KNa₂PO₃S [Cm] was studied in r²SCAN, where its unit cell volume equals 262.4 Å³ and its number of atoms in the cell equals 16.
IrCo₆Ag₅ [Cmmm] was studied in SevenNet-l3i5 (machine-learned potential), where its unit cell volume (Z = 2) equals 342.0 Å³.
KTl₂GaF₆ [R3̄] was studied in r2SCAN+rVV10, where its unit cell volume (hexagonal axes) equals 496.5 Å³ and its number of formula units Z equals 3.
KFe₂AsSe [Amm2] was studied in r²SCAN, where its unit cell volume (Z = 4) equals 433.0 Å³.
Ti₈MoWRh₆ [I4/mmm] was studied in MACE-MPA-0 (machine-learned potential), where its unit cell volume equals 487.8 Å³, its number of formula units Z equals 2 and its volume per atom equals 15.24 Å³.
Sr₂K₂AsPO₈ [Amm2] was studied in MACE-MPA-0 (machine-learned potential), where its unit cell volume equals 459.1 Å³, its number of formula units Z equals 2 and its volume per atom equals 16.40 Å³.
Within GGA-PBE, TiMo3 [Fm-3m] is found to have a unit cell volume of 251.8 Å³, a number of atoms in the cell of 16 and a volume per atom of 15.74 Å³.
W5Se4S6 [R3m] was studied in r2SCAN+D4, where its unit cell volume (hexagonal axes) equals 865.8 Å³ and its number of formula units Z equals 3.